DFT results

compound, space group, theory, cell volume V [Å³], number of atoms in the cell
monoclinic FrRbS4, C2/m, DFT (PBEsol), 352.4, 12
ZnO, -, MACE-MPA-0+D3(BJ) (machine-learned potential), 48.62, 4